Simulation summary

| Formula | Symmetry | Method | Result |
|---|---|---|---|
| Ni2PtAu9 | C2/m | PET-OMat-S (machine-learned potential) | unit cell volume (Z = 2) 399.0 Å³ |
| MgCdSi2P4 | I-4, tetragonal | DFT-PBEsol | cell volume 333.4 Å³; number of formula units Z 2; volume per atom 20.84 Å³ |
| HfZrAs2S2 | Imm2, orthorhombic | DFT-PBEsol | volume of the unit cell 221.3 Å³; number of atoms in the cell 12 |
| CaBi2O6 | P-31m, trigonal | DFT (LDA) | volume of the unit cell (9 atoms) 130.2 Å³; volume per atom 14.46 Å³ |
| InGa15Te8Se32 | I-4, tetragonal | HSEsol | volume of the unit cell (112 atoms) 2903 Å³ |
| Al4GaP4Sb | Cm, monoclinic | DFT-PBE | unit-cell volume 449.4 Å³; number of formula units Z 2; volume per atom 22.47 Å³ |
| IrRh7 | Fm-3m, cubic | DFT-PBEsol | cell volume (32 atoms) 434.1 Å³ |
| RbWF4 | P4/mbm, tetragonal | DFT-r2SCAN | unit cell volume (12 atoms) 207.5 Å³; volume per atom 17.29 Å³ |